Computed values

Calculations on a random alloy of Ga0.633B0.367N (P63mc) with DFT (r2SCAN) (remark: The cell didn't keep the structure that is given, since its atoms lie 0.28 Å (rms) from their sites, so its values are those of a distorted form) yield a mean Ga–N bond distance in the given structure of 1.93 Å and a mean B–N bond distance in the given structure of 1.68 Å.